| Compound | Symmetry | System | Method | Remark | Result |
|---|---|---|---|---|---|
| Si2N2O | Cmc21 | F on O's site next to a vacancy of Si | DFT-HSE06 | the host may rearrange around F_O–v_Si(+1) | total spin moment for q = +1 0 Bohr magnetons |
| cubic In2O3 | - | W-vacancy pair (WIn–VIn) | DFT-HSE06 | - | total spin moment for q = 0 0 Bohr magnetons |
| alpha-Al2O3 | - | C-Ge pair (CAl–GeAl) | DFT-HSE06 | C_Al–Ge_Al(-3) has rearranged away from the named sites; the host may rearrange around C_Al–Ge_Al(-3) | total spin moment for q = -3 1 Bohr magnetons |
| baddeleyite (ZrO2) | - | Al-Sr pair (AlZr–SrZr) | DFT-HSE06 | the host may rearrange around Al_Zr–Sr_Zr(-1) | total spin moment for q = -1 0 Bohr magnetons |